Computed values

crystal & space group & case & functional & result & experiment \\
\hline
IrTe$_{3}$ & P$\bar{3}$1m & - & rev-vdW-DF2 & calculated density 8.65 g/cm³; E$_{compound}$ − E$_{competing}$ phases 52 meV/atom & IrTe3 (phase not stated): density 9.5 g/cm³ (298 K) \\
Mo$_{3}$WC$_{4}$ & P$\bar{6}$m2 & - & r²SCAN & calculated density 10.42 g/cm³; E$_{compound}$ − E$_{competing}$ phases 1 meV/atom; cohesive energy per atom 7.08 eV atom⁻¹; density of states at the Fermi level 0.19 per eV per atom & - \\
B19 PtV & - & spin-restricted & r2SCAN+rVV10 & ΔH$_{f}$ -0.60 eV atom⁻¹ & - \\
AlLi$_{5}$S$_{4}$ & P2$_{1}$/m & - & PBE & V/N 16.8 Å^3/atom & - \\
YAlN2 & P3m1 & - & PET-MAD-S 1.6 (machine-learned potential) & B$_{0}$ 138 GPa & - \\
Al$_{2}$GaInP$_{4}$ & P$\bar{4}$2m & - & PET-OMAD-S (machine-learned potential) & second-order elastic constant C$_{44}$ 49.71 GPa; ν (Hill average) 0.288; empirically predicted hardness H$_{V}$ 5.737 GPa; longitudinal sound speed in the polycrystalline material 6.045 km/s; isotropic aggregate V$_{S}$ 3.296 km/s; θ$_{D}$ from the mean sound velocity 393.6 K & - \\
InGaSe2 & P63mc & sheet, 2 layers & SevenNet-l3i5+D3(BJ) (machine-learned potential) & cleaving energy 0.30 J/m² & - \\
Ga$_{4}$Cu$_{3}$Ni$_{8}$Mn$_{5}$ & I4mm & - & PBE & maximum local moment m$_{max}$ 3.42 μB; spontaneous magnetization 0.96 T; magnitude of the spin polarization at the Fermi level 1 %; min(E$_{non}$-FM) − E$_{FM}$ 8 meV per magnetic atom & - \\